compound; symmetry; case; method; remark; result
PtCrTaO6; P42nm; -; r²SCAN+U; -; bulk modulus 245 GPa
AlVW; P3m1; -; MACE-MPA-0 (machine-learned potential); -; wavenumber of the lowest-lying optical phonon at the Brillouin zone centre (negative if imaginary) 164.7 cm-1
Cu4BrCl5; Pmmn; -; r²SCAN+U; -; "Cu 3d orbital occupancy per atom 9.6; occupied Cu 3d band center relative to the valence band maximum -2.89 eV; Br 4p orbital occupancy per atom 5.5; occupied Br 4p band center relative to the valence band maximum -2.73 eV; Cl 3p orbital occupancy per atom 5.5; occupied Cl 3p band center relative to the valence band maximum -3.57 eV"
triclinic SrCaAl2Si2N6; P1, triclinic; -; r²SCAN; signs depend on the cell's orientation; "piezoelectric constant d21 0.7 pC/N; piezoelectric constant d22 -0.3 pC/N; piezoelectric constant d23 -1.3 pC/N; piezoelectric constant d24 0.0 pC/N; piezoelectric constant d25 3.2 pC/N; piezoelectric constant d26 -4.7 pC/N"
Sr2CrNpO6; P-1; 237Np Mössbauer spectrum; r²SCAN; -; Np isomer shift relative to NpAl2 -39 mm/s
α-Si3N4; P31c; Be on Si's site, site 6c at 0.09 0.83 0.29; r²SCAN with HSE06 band edges; further charges may be stable; "acceptor level (0/1-) above E_v 0.98 eV; acceptor level (0/1-) below E_c 5.15 eV; double acceptor level (1-/2-) above E_v 1.85 eV; double acceptor level (1-/2-) below E_c 4.28 eV"
Rb2K2MgBi2; R-3m; -; SCAN; -; electron effective mass m* 0.17 m₀
monoclinic CaAu7In2Si2; C2/m, monoclinic; -; r²SCAN; -; "Au 5d orbital occupancy per atom 9.7; mean energy of the filled gold 5d states measured from the Fermi level -5.01 eV; In 5s orbital occupancy per atom 1.5; mean energy of the filled indium 5s states measured from the Fermi level -5.18 eV; In 5p orbital occupancy per atom 2.0; mean energy of the filled indium 5p states measured from the Fermi level -3.50 eV"
orthorhombic ErIrGa; Pnma, orthorhombic; 193Ir Mössbauer spectroscopy; r²SCAN; -; isomer shift (IS) at the Ir site relative to Ir metal 1.34 mm/s
TaVAl6; P4/mmm; Ti substituting for Ta, 1 in 4; WC; doubtful: it includes the strain energy of another functional's geometry; substitution energy E_sub -0.44 eV
tetragonal RbTl2CuCl5; I422, tetragonal; -; r²SCAN+U+rVV10; -; "avg. Bader charge (Rb) 0.88 e; avg. Bader charge (Tl) 0.76 e; avg. Bader charge (Cu) 0.94 e; avg. Bader charge (Cl) -0.67 e"
In0.625Ga0.375Se; P6_3/mmc, hexagonal; randomly mixed alloy; HSE06; -; "calculated band gap with SOC 1.38 eV; calculated bowing parameter b of the energy gap 0.25 eV"
NdMoReO8; P21/c; -; r²SCAN; -; "avg. Bader vol. (Nd) 16.4 Å3; avg. Bader vol. (Mo) 11.4 Å3; avg. Bader vol. (Re) 11.9 Å3; avg. Bader vol. (O) 17.7 Å3"
cubic MgRh2Si; Fm-3m, cubic; (110)-oriented surface; r²SCAN; -; surface energy σ 1.42 J m-2
hexagonal nickel nitride; -; -; r²SCAN; -; "unscreened Drude plasma energy 3.03 eV; lowest of the three principal unscreened plasma energies 2.56 eV; lowest volume plasmon energy E_p 14.43 eV; plasmonic quality factor −ε_1/ε_2 at 633 nm 0.05; fraction of incident sunlight absorbed by an opaque specimen 44 %; luminous transmittance of a 10 nm thick film 23 %"
cubic Cu12Au3Si4; I-43d, cubic; -; a learned potential, on a structure that the potential relaxed and DFT didn't; -; "volume after relaxation with a machine-learning interatomic potential instead of DFT 12.77 Å^3/atom; E_f (MLIP energy and geometry, not DFT-relaxed) -0.008 eV/atom; MLIP energy above competing phases (MLIP-relaxed structure, no DFT relaxation) 65 meV/atom"